We ran r2SCAN+U on Cr2O6Pd (Pnnm) and found that its total magnetic moment per atom is 0.00 μB per atom.
When Al2GaN4Sc (P-42m) (+1.5% biaxial strain parallel to (001)) is calculated with SCAN+rVV10, the theoretical band gap is 3.38 eV.
We ran r²SCAN on AuGaTi (F-43m) and found that its elastic shear modulus is 51.7 GPa, its Young's modulus E is 137 GPa, its Poisson ratio is 0.33, its mass density is 9.44 g/cm³, its incompressibility K is 132 GPa and its universal anisotropy index (5G_V/GR + KV/KR − 6) is 0.96.
When mobile electrons in lithium hexafluoroaurate (LiAuF6) (R-3) is calculated with r2SCAN + SOC (remark: The electrons are so heavy that they may hop rather than move in bands, which the calculation assumes), the Seebeck coefficient at 300 K and a carrier concentration of 1e+18 cm⁻³ is -853 uV/K, the Seebeck coefficient at 300 K and a carrier concentration of 1e+19 cm⁻³ is -654 uV/K, the Seebeck coefficient at 300 K and a carrier concentration of 1e+20 cm⁻³ is -456 uV/K and the Seebeck coefficient at 300 K and a carrier concentration of 1e+21 cm⁻³ is -256 uV/K.
When CuIr5Zn6 (Cmmm) is calculated with r²SCAN, the Ir 5d contribution to N(EF) in states per eV per Ir atom is 0.86, the Cu 3d contribution to N(EF) in states per eV per Cu atom is 0.14 and the Zn 3d contribution to N(EF) in states per eV per Zn atom is 0.029.
We ran r2SCAN+U fit to orders on monoclinic lanthanum nickel manganese oxide and found that its magnon bandwidth from energy mapping is 169 meV, its Curie–Weiss temperature ΘCW from exchange parameters fitted to magnetic orderings is 350 K and its MFA Curie temperature from a fit to different magnetic orderings is 383 K. In the lab, La2NiMnO6 (double perovskite) shows a Curie-Weiss temperature of 274 K (ceramic, Curie-Weiss fit).
When AsEuGeRu2 (I4mm) is calculated with r²SCAN, the average interband ε₂ between 800 and 2500 nm is 21.
We ran r²SCAN on BaO12Sc2Te4 (P-1) ([100] axis strained by -3.6%, remaining dimensions unchanged) and found that its median optical transition energy E_med is 7.831 eV, its strain energy is 8.645 meV/atom and its applied uniaxial stress (σ > 0 for tension) is -4.267 GPa.